{"formula": "MoTi", "sg": "Pmm2", "xc": "EAM (force field)", "unit-cell volume (8 atoms) [Å³]": 132.1, "volume per atom [Å³]": 16.51}
{"formula": "SrMgAuSi2", "sg": "F222", "xc": "r2SCAN+SOC", "cell volume [Å³]": 407.0, "number of atoms in the cell": 20, "volume per atom [Å³]": 20.35}
{"formula": "AlCrAc₂O₆", "sg": "P4/mmm", "xc": "AM05", "remark": "not the ground state", "unit-cell volume (Z = 1) [Å³]": 116.6}
{"formula": "Cu₂LiRbCl₄", "sg": "I222", "xc": "r2SCAN+rVV10", "volume of the conventional unit cell (16 atoms) [Å³]": 386.9}
{"formula": "CoLaSr₂O₅", "sg": "P4/nmm", "xc": "r2SCAN+U", "unit cell volume [Å³]": 249.5, "number of formula units Z": 2}
{"formula": "Sm₂OS₂", "sg": "P2₁/c", "xc": "HSE06", "unit-cell volume [Å³]": 410.8, "number of atoms in the cell": 20}
{"formula": "SnPd₃", "sg": "Fm3̄m", "xc": "LDA", "cell volume V [Å³]": 245.8, "number of atoms in the cell": 16}
{"formula": "Sn₂HfSe₆", "sg": "C2/m", "xc": "rev-vdW-DF2", "volume of the conventional unit cell (18 atoms) [Å³]": 468.6}
{"formula": "WFeMn₂O₆", "sg": "P1", "xc": "r2SCAN+U", "unit cell volume (Z = 1) [Å³]": 113.3, "volume per atom [Å³]": 11.33}
{"formula": "arsenolite (arsenious oxide)", "sg": "Fd3̄m", "xc": "r2SCAN+rVV10", "volume of the conventional unit cell (80 atoms) [Å³]": 1285}
{"formula": "GaInK₂S₄", "sg": "I4̄", "xc": "HSE06", "cell volume V [Å³]": 441.6, "number of formula units Z": 2, "volume per atom [Å³]": 27.60}
{"formula": "MgZn4Se2Te3", "sg": "R3m", "xc": "SevenNet-0 (machine-learned potential)", "unit cell volume (hexagonal axes, 30 atoms) [Å³]": 840.4}
{"formula": "Cs2MgGe3Se8", "sg": "P212121", "xc": "PBEsol", "unit cell volume (Z = 4) [Å³]": 1723, "volume per atom [Å³]": 30.76}
{"formula": "GaInO₃ II", "xc": "vdW-DF-cx", "cell volume (Z = 2) [Å³]": 116.4, "volume per atom [Å³]": 11.64}
{"formula": "HfMo7", "sg": "P4/mmm", "xc": "PBEsol", "unit cell volume [Å³]": 126.2, "number of atoms in the cell": 8}
{"formula": "ordered Ga₀.₅Al₀.₅Sb", "sg": "P2/m", "xc": "PET-OMAD-S (machine-learned potential)", "unit cell volume (8 atoms) [Å³]": 234.3}